Calculated properties

We ran r2SCAN+U+rVV10 on triclinic CrO(PO4) (P-1, triclinic) and found that its in-plane electron effective mass is 1.1 m_e, its DOS effective mass m_d* of the conduction band is 1.7 m_e, its N_C (300 K) is 5.7e+19 cm⁻³, its CB1–CB2 separation within the CBM spin channel is 0.57 eV, its E_CBM(opposite spin) − E_CBM is 1.58 eV and its hole mass is 4.6 m_e.
When orthorhombic C10H10AgBF4N4S (P2_12_12, orthorhombic) is calculated with r2SCAN+rVV10, the in-plane electron effective mass is 4.2 m_e, the DOS effective mass m_d* of the conduction band is 11 m_e, the N_C (300 K) is 9.4e+20 cm⁻³, the splitting between the lowest and second-lowest conduction bands is 0.00 eV, the hole mass is 13 m_e and the in-plane effective mass of holes is 11 m_e.
We ran r2SCAN+rVV10 on monoclinic CaCd5Cl12 (C2/m, monoclinic) and found that its in-plane electron effective mass is 0.39 m_e, its DOS effective mass m_d* of the conduction band is 0.42 m_e, its N_C (300 K) is 6.8e+18 cm⁻³, its splitting between the lowest and second-lowest conduction bands is 0.84 eV, its hole mass is 6.4 m_e and its in-plane effective mass of holes is 7.1 m_e.
We ran r2SCAN+rVV10 on monoclinic PtGeF6 (C2/m, monoclinic) and found that its in-plane electron effective mass is 2.3 m_e, its DOS effective mass m_d* of the conduction band is 7.8 m_e, its N_C (300 K) is 5.5e+20 cm⁻³, its splitting between the lowest and second-lowest conduction bands is 3.09 eV, its hole mass is 13 m_e and its in-plane effective mass of holes is 15 m_e.
When orthorhombic Hg2GeO4 (Fddd, orthorhombic) is calculated with r²SCAN, the in-plane electron effective mass is 0.35 m_e, the DOS effective mass m_d* of the conduction band is 0.46 m_e, the N_C (300 K) is 7.8e+18 cm⁻³, the splitting between the lowest and second-lowest conduction bands is 2.68 eV, the hole mass is 3.3 m_e and the in-plane effective mass of holes is 2.7 m_e.